Calculated properties

Sc3AlN2 (P63/mmc) by r2SCAN meta-GGA -> volume of the conventional unit cell (12 atoms) 174.4 Å³
Hg1 Pt1 Sb3 (I4mm) by PBE+D3(BJ) -> volume of the conventional unit cell 230.1 Å³, number of formula units Z 2
AgAlSTe (Cc) by r2SCAN meta-GGA -> conventional cell volume (Z = 4) 408.9 Å³, volume per atom 25.55 Å³
Al4 Fe1 Sc2 Sn2 (I4/mmm) by revTPSS -> volume of the conventional unit cell 335.3 Å³, number of formula units Z 2
Al1 As3 Ga3 N1 (Cm) by AM05 -> unit cell volume 316.0 Å³, number of formula units Z 2
NbN (Fm-3m) by DFT-LDA -> unit cell volume (8 atoms) 82.73 Å³, volume per atom 10.34 Å³
Co2 Ga1 Rh3 S8 (R-3m) by r2SCAN+rVV10 -> volume of the conventional unit cell (hexagonal axes, 42 atoms) 714.4 Å³, volume per atom 17.01 Å³
RbNiBr3 (P63/mmc) by r2SCAN+rVV10 -> unit-cell volume 546.0 Å³, number of formula units Z 4
Cd1 S2 Se1 Zn2 (Imm2) by r2SCAN meta-GGA -> unit-cell volume 268.8 Å³, number of atoms in the cell 12
Ag1 Au3 In8 (P422) by HSE03 -> unit cell volume 269.8 Å³, number of atoms in the cell 12
Rb5K3S4 (Pm) by GGA-PBEsol -> cell volume V 390.3 Å³, number of formula units Z 1
Cl1 H1 K2 O1 (P2_1/m) by SevenNet-0 (machine-learned potential) -> volume of the conventional unit cell 224.0 Å³, number of formula units Z 2, volume per atom 22.40 Å³
Ag3 Hf3 Hg1 Mg2 Ti3 (Cmm2) by TM -> unit cell volume (Z = 2) 450.9 Å³
Ni6 Si4 Ti1 (P-6m2) by DFT-LDA -> unit cell volume 125.5 Å³, number of atoms in the cell 11, volume per atom 11.41 Å³
Co1 Fe1 Mn2 (P4/mmm) by MEAM (force field) -> unit cell volume (8 atoms) 93.46 Å³
Al1 As2 Ga2 P1 (Imm2) by GGA-PBEsol -> volume of the conventional unit cell (Z = 2) 262.6 Å³
InPO4 (I-4) by GGA-PBEsol -> unit cell volume (12 atoms) 209.1 Å³, volume per atom 17.42 Å³
Ra4S3 (Pm-3m) by r2SCAN+rVV10 -> unit cell volume (Z = 1) 283.5 Å³
Hg3 Mg1 Ni1 Rh1 (C2/m) by GGA-PBEsol -> conventional cell volume (Z = 2) 235.0 Å³, volume per atom 19.58 Å³
3R-CuAlO2 by PET-OMat-S+D3(BJ) (machine-learned potential) -> conventional cell volume (hexagonal axes) 119.3 Å³, number of formula units Z 3, volume per atom 9.942 Å³
TlC3H2S (P-1) by r2SCAN meta-GGA -> unit-cell volume (Z = 4) 415.2 Å³, volume per atom 14.83 Å³
Ag2 O2 Pb1 (C2/c) by HSE06 hybrid DFT -> unit cell volume 367.6 Å³, number of atoms in the cell 20, volume per atom 18.38 Å³
K3GdF6 (P21/c) by DFT-LDA -> unit cell volume (Z = 2) 346.6 Å³
As1 Ni1 Se1 (Pmn2_1) by optPBE-vdW -> volume of the conventional unit cell (6 atoms) 107.5 Å³, volume per atom 17.91 Å³